Al1 Ba2 Se6 V1 (P4/mmm) by PBE (remark: another spin order may be lower) → magnetic moment 0.67 μB per formula unit